| Crystal | Space group | Functional | Result |
|---|---|---|---|
| C1 Cr1 Ga1 Ta1 | P-3m1 | r2SCAN | bare intraband plasma frequency ħω_p 2.90 eV; minimum unscreened ħω_p over polarizations 1.04 eV; lowest plasmon energy 20.20 eV; percentage of solar radiation absorbed by an opaque slab 46 %; visible light transmittance of a 10 nm film 22 %; spectral extent of optical hyperbolicity 0.03 eV |
| Cu6 Mg6 Zn1 | P6/mmm | r2SCAN | bare intraband plasma frequency ħω_p 6.42 eV; minimum unscreened ħω_p over polarizations 6.19 eV; lowest plasmon energy 10.86 eV; −ε′/ε″ (633 nm) 1.5; percentage of solar radiation absorbed by an opaque slab 19 %; visible light transmittance of a 10 nm film 22 % |
| TmCoSi2 | Cmcm | r2SCAN | bare intraband plasma frequency ħω_p 4.87 eV; minimum unscreened ħω_p over polarizations 2.84 eV; lowest plasmon energy 17.76 eV; percentage of solar radiation absorbed by an opaque slab 46 %; visible light transmittance of a 10 nm film 38 %; spectral extent of optical hyperbolicity 0.00 eV |
| Ag3 Zn2 | C2/c | r2SCAN | bare intraband plasma frequency ħω_p 8.11 eV; minimum unscreened ħω_p over polarizations 7.48 eV; −ε′/ε″ (633 nm) 2.2; percentage of solar radiation absorbed by an opaque slab 16 %; visible light transmittance of a 10 nm film 36 %; spectral extent of optical hyperbolicity 0.00 eV |
| La2Zn | I4/mmm | r2SCAN | bare intraband plasma frequency ħω_p 4.02 eV; minimum unscreened ħω_p over polarizations 3.51 eV; lowest plasmon energy 11.15 eV; −ε′/ε″ (633 nm) 0.20; percentage of solar radiation absorbed by an opaque slab 36 %; visible light transmittance of a 10 nm film 19 % |
| Ca1 N1 Pt1 | P4_2/mmc | r2SCAN | bare intraband plasma frequency ħω_p 4.96 eV; minimum unscreened ħω_p over polarizations 0.95 eV; lowest plasmon energy 12.77 eV; −ε′/ε″ (633 nm) 0.10; percentage of solar radiation absorbed by an opaque slab 46 % |
| CaTiPd6 | P4/mmm | r2SCAN | bare intraband plasma frequency ħω_p 3.64 eV; minimum unscreened ħω_p over polarizations 3.56 eV; lowest plasmon energy 9.06 eV; −ε′/ε″ (633 nm) 0.27; percentage of solar radiation absorbed by an opaque slab 42 %; visible light transmittance of a 10 nm film 19 % |
| In4 Mg1 Pd1 | Cmcm | r2SCAN | bare intraband plasma frequency ħω_p 4.99 eV; minimum unscreened ħω_p over polarizations 4.24 eV; lowest plasmon energy 11.81 eV; −ε′/ε″ (633 nm) 0.76; percentage of solar radiation absorbed by an opaque slab 24 %; visible light transmittance of a 10 nm film 14 % |